Calculated properties

| crystal | space group | theory | VB spin splitting [meV] | k-linear spin-splitting coefficient of the valence band [eV Å] | CB spin splitting [meV] | CB spin-splitting coefficient α [eV Å] |
|---|---|---|---|---|---|---|
| KPaGeO<sub>5</sub> | C2/c | r2SCAN + SOC | 0.00 | 0.00 | 0.00 | 0.00 |
| K<sub>2</sub>Mg<sub>2</sub>PoO<sub>6</sub> | C2/m | r2SCAN + SOC | 0.00 | 0.00 | 0.00 | 0.00 |
| BaCu<sub>4</sub>S<sub>3</sub> | Pnma | r2SCAN + SOC | 0.00 | 0.00 | 0.00 | 0.00 |
| CaLaAgSe<sub>3</sub> | P2<sub>1</sub>/m | r2SCAN + SOC | 0.00 | 0.00 | 0.00 | 0.00 |